Simulation summary

compound	space group	method	result
rock-salt HgTe	Fm-3m	PET-OMAD-S (machine-learned potential)	cell volume 215.9 Å³; number of formula units Z 4
SnZnCu2S4	I-4, #82	HSE06 hybrid DFT	cell volume (16 atoms) 323.4 Å³
RuZn3Cd8Te12	P1, #1	r2SCAN meta-GGA	cell volume (24 atoms) 785.5 Å³; volume per atom 32.73 Å³
AgCaSb	P63mc, #186	DFT-LDA	cell volume 138.2 Å³; number of formula units Z 2